First-principles data

tetragonal LaCu₂Ge₂ in P4/nmm, no. 129
functional: DFT (r2SCAN)
interband ε2 (3 eV): 13
interband ε2 (5 eV): 7.7

monoclinic C₁₄H₁₄N₄O₇ in P2₁, no. 4
functional: r2SCAN+rVV10
mean Bader charge (C): 0.41 e
mean Bader charge (H): 0.12 e
mean Bader charge (O): -0.81 e
mean Bader charge (N): -0.44 e

cubic Li₃Hg in Fm3̄m, no. 225
functional: PBEsol+SOC
phonon energy below which half of the resistivity at 77 K lies: 4.9 meV

CrPd14Cu in P4/mmm
functional: DFT (r2SCAN)
net magnetic moment: 0.05 μB/atom

MoNiPt2 in Pmmm
functional: DFT (r2SCAN)
field gradient Vzz (Mo): 3.08 ×10²¹ V/m²
quadrupole coupling size (Mo): 1.64 MHz
highest NQR line (Mo): 0.451 MHz
field gradient Vzz (Ni): 4.35 ×10²¹ V/m²
field gradient's asymmetry (Ni): 0.50

tetragonal Ag₂GaAlO₄ in I4̄, no. 82, at 300 K
functional: DFT (r2SCAN)
lattice thermal conductivity (a): 1.1 W/(m K)
lattice thermal conductivity (b): 1.1 W/(m K)
lattice thermal conductivity (c): 0.84 W/(m K)

tetragonal Fr₅CuO₂Te in P4/mmm, no. 123
functional: PET-MAD-S 1.6 (machine-learned potential)
lowest optical phonon at the zone centre (negative if imaginary): 17.15 cm⁻¹

2H-MoS₂ in P6₃/mmc, no. 194, at 300 K
functional: r2SCAN+rVV10
lattice thermal conductivity (a): 100 W/(m K)
lattice thermal conductivity (b): 100 W/(m K)
lattice thermal conductivity (c): 4.4 W/(m K)
experiment: thermal conductivity = 50 W/(m K) (in the basal plane, bulk), thermal conductivity = 4 W/(m K) (along c, bulk)